compound  space group  case  functional  result  measured
hexagonal WS2  P6_3/mmc  keeping the WSe2 lattice  DFT-LDA  calculated energy gap 0.53 eV  unstrained WS2 (layer-type, P63/mmc): band gap 1.35 eV
SnGeS4  I41/a  sheet, 1 layer  HSE06@PBE  VBM depth below vacuum 6.49 eV  -
rhombohedral NaSbTe2  R-3m  -  r2SCAN+rVV10  D_calc 5.35 g cm⁻³; E_hull (compound itself excluded from the hull) -30 meV/atom; atomisation energy per atom 2.77 eV atom⁻¹  NaSbTe2 (cubic, Fm-3m): density 5.24 g/cm³ (X-ray density, metastable, quenched)
monoclinic Ba(OH)2  Cm  -  r2SCAN+rVV10  total magnetic moment per atom 0.00 μB per atom  -